Simulation summary

Q: What does DFT-r2SCAN give for Ti3GeO8 (C222, No. 21)?
A: The isochoric specific heat capacity (298 K) is 0.629 J/(g K).

Q: What does r2SCAN+rVV10 give for Sr2Ca2Sb2O (I4/mmm, No. 139)?
A: The isochoric specific heat capacity (298 K) is 0.320 J/(g K).